DFT results

Compound & Symmetry & System & Functional & Mean isomer shift δ with respect to CaSnO$_3$ or SnO$_2$ [mm/s] \\
\hline
Ba$_2$Ir$_2$InSn$_3$ & #8 & 119Sn Mössbauer spectrum & r2SCAN & 1.86 \\
stannic oxide (SnO$_2$) & #60 & 119Sn Mössbauer spectrum & r2SCAN & 0.04 \\
Y$_3$AgSn$_3$ & #12 & 119Sn Mössbauer spectrum & r2SCAN & 1.82 \\
NaInSn$_2$I$_6$ & #146 & 119Sn Mössbauer spectrum & r2SCAN+rVV10 & 3.95 \\